Compound, Space group, Functional, Remark, Result
BaAl2O4, P-31m, r2SCANh, -, conventional cell volume 201.6 Å³; number of formula units Z 2
Ba3In2Sn3, Cmcm, DFT-PBEsol, -, conventional cell volume 1093 Å³; number of formula units Z 4; volume per atom 34.15 Å³
CaSnSeO6, P312, r2SCAN+D3(BJ), -, conventional cell volume 112.1 Å³; number of atoms in the cell 9; volume per atom 12.46 Å³
MgMn4BeAs4, I-42m, DFT-r2SCAN, -, conventional cell volume (20 atoms) 395.8 Å³; volume per atom 19.79 Å³
TaNbPt2Pd8, C2/m, DFT-HSE06, -, conventional cell volume 365.1 Å³; number of formula units Z 2
tetragonal rutile VO2, -, PET-OMat-S (machine-learned potential), doubtful: it relaxed to a cell whose proportions differ from the given one's by over 8%, conventional cell volume (Z = 2) 61.82 Å³
SrMnGe, P4/nmm, DFT (LDA), -, conventional cell volume (Z = 2) 136.2 Å³
3R-TaSe2, R3m, r2SCAN+D3(BJ), -, "conventional cell volume (hexagonal axes, 9 atoms) 198.7 Å³; volume per atom 22.08 Å³"
Zr4TiCrN6, C2/m, DFT-HSE06, -, conventional cell volume (Z = 2) 274.2 Å³; volume per atom 11.42 Å³
HoCoSi, Pnma, DFT-r2SCAN, -, conventional cell volume (Z = 4) 196.3 Å³; volume per atom 16.36 Å³
Cd2Be4Se3Te3, P3m1, PET-OMat-S (machine-learned potential), -, conventional cell volume (12 atoms) 287.3 Å³
Ca2Pt3Si, R-3m, r2SCANh, -, conventional cell volume (hexagonal axes) 320.9 Å³; number of formula units Z 3
TaMo2C3, P-6m2, DFT-r2SCAN, -, conventional cell volume 128.5 Å³; number of atoms in the cell 12
AsS, Fm-3m, DFT (LDA), -, conventional cell volume 144.2 Å³; number of formula units Z 4
LaYTe3, Cmcm, r2SCAN+rVV10, -, conventional cell volume 672.8 Å³; number of formula units Z 4
GdCBr, C2/m, r2SCAN+rVV10, -, conventional cell volume (12 atoms) 264.7 Å³
WSTe, P1, MACE-MPA-0+D3(BJ) (machine-learned potential), -, conventional cell volume (12 atoms) 260.6 Å³
BeS2, Pa-3, DFT-PBEsol, -, conventional cell volume (Z = 4) 164.4 Å³
Ta2RhCo, P4/mmm, PET-OMat-S (machine-learned potential), -, conventional cell volume (4 atoms) 60.21 Å³
Cs2TlCl5, P4/mmm, DFT-r2SCAN, -, conventional cell volume 296.5 Å³; number of atoms in the cell 8
Hf6N5, C2/m, DFT-r2SCAN, -, conventional cell volume 277.0 Å³; number of formula units Z 2
In4AlAs5, I-4, MACE-MPA-0 (machine-learned potential), -, conventional cell volume 565.7 Å³; number of formula units Z 2; volume per atom 28.29 Å³
LiPt8Ga16, Fm-3m, DFT-r2SCAN, -, conventional cell volume (Z = 4) 1689 Å³
MgZn3O4, P3m1, MACE-MPA-0 (machine-learned potential), -, conventional cell volume 98.79 Å³; number of formula units Z 1